r2SCAN+U predicts that rhombohedral CoZrF6 (R-3, rhombohedral) has a volume of the unit cell (hexagonal axes) of 362.2 Å³ and a number of atoms in the cell of 24.

MEAM (force field) gives Pt2Cu3 (P42/m, tetragonal) a volume of the unit cell (10 atoms) of 132.1 Å³ and a volume per atom of 13.21 Å³.